Simulation summary

glassy bismuth lead oxide (Pb/(Bi+Pb) = 0.45) was studied in r²SCAN+rVV10 (remark: a learned potential made the glass; the cells have voids), where its Cahill minimum lattice thermal conductivity at room temperature equals 0.34 W/mK, its high-temperature limit of the Cahill-Pohl minimum thermal conductivity equals 0.34 W/mK, its longitudinal sound speed cL equals 2.18 km/s and its shear-wave velocity VS equals 1.20 km/s.
Within r²SCAN+rVV10, glassy tantalum zirconium titanium oxide (Zr/(Ta+Zr+Ti) = 0.38, Ti/(Ta+Zr+Ti) = 0.19) (remark: a learned potential made the glass) is found to have a Cahill minimum lattice thermal conductivity at room temperature of 0.91 W/mK, a high-temperature limit of the Cahill-Pohl minimum thermal conductivity of 1.0 W/mK, a longitudinal sound speed cL of 4.76 km/s and a shear-wave velocity VS of 2.50 km/s.
glassy SiAlHfON (14.5 at.% Si, 11.2 at.% Al, 10.5 at.% Hf, 57.4 at.% O and 6.4 at.% N) was studied in r²SCAN+rVV10 (remark: a learned potential made the glass), where its Cahill minimum lattice thermal conductivity at room temperature equals 1.0 W/mK, its high-temperature limit of the Cahill-Pohl minimum thermal conductivity equals 1.2 W/mK, its longitudinal sound speed cL equals 5.55 km/s and its shear-wave velocity VS equals 3.04 km/s.
Within r²SCAN+rVV10, glassy silicon lanthanum titanium oxide (La/(Si+La+Ti) = 0.33, Ti/(Si+La+Ti) = 0.17) (remark: a learned potential made the glass) is found to have a Cahill minimum lattice thermal conductivity at room temperature of 0.90 W/mK, a high-temperature limit of the Cahill-Pohl minimum thermal conductivity of 1.0 W/mK, a longitudinal sound speed cL of 5.03 km/s and a shear-wave velocity VS of 2.69 km/s.
amorphous Ge25Si8S34Se33 was studied in r²SCAN+rVV10 (remark: a learned potential made the glass; its conductivities tend to be high), where its Cahill minimum lattice thermal conductivity at room temperature equals 0.29 W/mK, its high-temperature limit of the Cahill-Pohl minimum thermal conductivity equals 0.30 W/mK, its longitudinal sound speed cL equals 2.45 km/s and its shear-wave velocity VS equals 1.35 km/s.
glassy tantalum aluminum zirconium barium oxide (Al/(Ta+Al+Zr+Ba) = 0.18, Zr/(Ta+Al+Zr+Ba) = 0.18, Ba/(Ta+Al+Zr+Ba) = 0.05) was studied in r²SCAN+rVV10 (remark: a learned potential made the glass), where its Cahill minimum lattice thermal conductivity at room temperature equals 0.84 W/mK, its high-temperature limit of the Cahill-Pohl minimum thermal conductivity equals 0.91 W/mK, its longitudinal sound speed cL equals 4.44 km/s and its shear-wave velocity VS equals 2.41 km/s.
glassy Zr-Si-Hf-O (cation ratio Zr:Si:Hf = 41:33:26) was studied in r²SCAN+rVV10 (remark: a learned potential made the glass), where its Cahill minimum lattice thermal conductivity at room temperature equals 0.95 W/mK, its high-temperature limit of the Cahill-Pohl minimum thermal conductivity equals 1.1 W/mK, its longitudinal sound speed cL equals 5.17 km/s and its shear-wave velocity VS equals 2.75 km/s.
amorphous In73Sn27 oxide was studied in r²SCAN+rVV10 (remark: a learned potential made the glass), where its Cahill minimum lattice thermal conductivity at room temperature equals 0.90 W/mK, its high-temperature limit of the Cahill-Pohl minimum thermal conductivity equals 1.0 W/mK, its longitudinal sound speed cL equals 5.02 km/s and its shear-wave velocity VS equals 2.48 km/s.
Within r²SCAN+rVV10, glassy Te-Ge-Sb (34 at.% Ge and 15 at.% Sb, balance Te) (remark: a learned potential made the glass; its conductivities tend to be high) is found to have a Cahill minimum lattice thermal conductivity at room temperature of 0.28 W/mK, a high-temperature limit of the Cahill-Pohl minimum thermal conductivity of 0.29 W/mK, a longitudinal sound speed cL of 2.50 km/s and a shear-wave velocity VS of 1.36 km/s.